DFT results

(010) AgZnGaSe3 surface in Cm by the study of adsorption in HSE06+D4 (starting from r²SCAN's structures) → CO adsorption energy (HSE06+D4) -0.42 eV